tellurium trioxide (TeO3) (C2/m) / r2SCAN+rVV10 / vibrational entropy (100 K) 18.0 J/(mol K) / vibrational entropy (200 K) 43.2 J/(mol K) / vibrational entropy (298 K) 67.6 J/(mol K) / vibrational entropy (600 K) 124.0 J/(mol K) / vibrational entropy (1000 K) 171.6 J/(mol K); vs expt.: TeO3 (R-3c): standard entropy 63.48 J/(mol K) (298 K)
TiMnIrSn (F-43m) / r²SCAN / vibrational entropy (50 K) 18.4 J/(mol K) / vibrational entropy (100 K) 52.8 J/(mol K) / vibrational entropy (200 K) 108.0 J/(mol K) / vibrational entropy (298 K) 144.8 J/(mol K) / vibrational entropy (600 K) 212.8 J/(mol K) / vibrational entropy (1000 K) 263.2 J/(mol K)
tetragonal La-1111 (LaFeAsO) / r²SCAN / vibrational entropy (50 K) 11.2 J/(mol K) / vibrational entropy (100 K) 37.6 J/(mol K) / vibrational entropy (200 K) 84.8 J/(mol K) / vibrational entropy (298 K) 119.2 J/(mol K) / vibrational entropy (600 K) 184.8 J/(mol K) / vibrational entropy (1000 K) 235.2 J/(mol K)
lithium sulfide (Li2S) (Pnma) / r²SCAN / vibrational entropy (50 K) 2.7 J/(mol K) / vibrational entropy (100 K) 14.1 J/(mol K) / vibrational entropy (200 K) 42.3 J/(mol K) / vibrational entropy (298 K) 65.7 J/(mol K) / vibrational entropy (600 K) 113.4 J/(mol K) / vibrational entropy (1000 K) 150.6 J/(mol K); vs expt.: Li2S (Fm-3m): standard entropy 61 J/(mol K) (298 K)
Sr2FeF7 (P21/c) / r2SCAN+U / vibrational entropy (50 K) 18 J/(mol K) / vibrational entropy (100 K) 67 J/(mol K) / vibrational entropy (200 K) 171 J/(mol K) / vibrational entropy (298 K) 252 J/(mol K) / vibrational entropy (600 K) 413 J/(mol K) / vibrational entropy (1000 K) 538 J/(mol K)
Y<sub>3</sub>ScO<sub>6</sub> (Ia-3) / r²SCAN / vibrational entropy (50 K) 7 J/(mol K) / vibrational entropy (100 K) 37 J/(mol K) / vibrational entropy (200 K) 117 J/(mol K) / vibrational entropy (298 K) 189 J/(mol K) / vibrational entropy (600 K) 342 J/(mol K) / vibrational entropy (1000 K) 465 J/(mol K)
cesium indium pyrophosphate (CsInP2O7) (P2<sub>1</sub>/c) / r²SCAN / vibrational entropy (50 K) 28 J/(mol K) / vibrational entropy (100 K) 75 J/(mol K) / vibrational entropy (200 K) 158 J/(mol K) / vibrational entropy (298 K) 226 J/(mol K) / vibrational entropy (600 K) 374 J/(mol K) / vibrational entropy (1000 K) 502 J/(mol K)
K2PtSe2 (Immm) / r2SCAN+rVV10 / vibrational entropy (50 K) 28.0 J/(mol K) / vibrational entropy (100 K) 78.5 J/(mol K) / vibrational entropy (200 K) 151.5 J/(mol K) / vibrational entropy (298 K) 199.0 J/(mol K) / vibrational entropy (600 K) 284.0 J/(mol K) / vibrational entropy (1000 K) 347.5 J/(mol K)